First-principles data

Formula & Symmetry & Case & Method & Remark & Result & experiment \\
\hline
orthorhombic silicon mononitride (SiN) & Pnnm, #58 & - & DFT-PBEsol & - & lowest optical phonon at the zone centre (negative if imaginary) 78.31 cm⁻¹; mean electronic relative permittivity 5.351; long-wavelength refractive index (mean over directions) 2.313 & SiN (phase not stated): refractive index 2.2 (at 1550 nm, LPCVD film, nominal composition) \\
monoclinic In$_3$PuTe$_6$Y$_2$ & C2/m, #12 & - & r2SCAN+rVV10 & - & largest spin moment within a sphere 5.04 μB & - \\
monoclinic S$_2$TeZr & P2$_1$/m, #11 & at 600 K & r2SCAN+rVV10 & - & frequency below which heat is carried in 100 nm grains (50%) 60 cm-1; frequency below which heat is carried in 100 nm grains (90%) 187 cm-1 & - \\
amorphous Sb36As28Se36 & - & - & r2SCAN+rVV10 & a learned potential made the glass; this method failed its lab check; its conductivities tend to be low & Allen-Feldman thermal conductivity at 300 K 0.167 W/(m K); thermal diffusivity at 300 K 0.122 mm²/s & - \\
CuPt-ordered As$_2$GaIn & - & - & r2SCAN+rVV10 & - & hole mass (in the ab plane) 0.25 m_e; hole mass (along c) 1.0 m_e & - \\
(001)-oriented orthorhombic AlGd surface & Cmcm, #63 & top layer a half layer of Al, then Gd$_2$Al & DFT-r2SCAN & - & outer atoms move out from slab middle (Al) -0.24 Å & - \\
tetragonal Al$_6$AuBa & P4/mmm, #123 & neutral Al self-interstitial, 32-atom cell & vdW-DF-cx & - & density of states within about 0.4 eV of the Fermi level 0.281 states/eV per atom & - \\
cubic HfInIrRu & F$\bar{4}$3m, #216 & 193Ir Mössbauer spectrum & DFT-r2SCAN & - & isomer shift against Ir metal (Ir) -0.31 mm/s; quadrupole splitting (Ir) 0.00 mm/s & - \\